| crystal | symmetry | measured | method | elastic shear modulus [GPa] | modulus of elasticity in tension [GPa] | Poisson's ratio σ | density [g/cm3] | bulk modulus [GPa] | universal anisotropic index |
|---|---|---|---|---|---|---|---|---|---|
| ZnSiO$_3$ ilmenite | - | density 5.253 g/cm³ (ilmenite, X-ray density, powder X-ray diffraction), bulk modulus 216 GPa (ilmenite, static compression XRD) | r2SCAN | 77.0 | 206 | 0.34 | 5.24 | 210 | 4.2 |
| UWB4 | Cmmm | - | r2SCAN | 205 | 479 | 0.17 | 12.2 | 240 | 0.30 |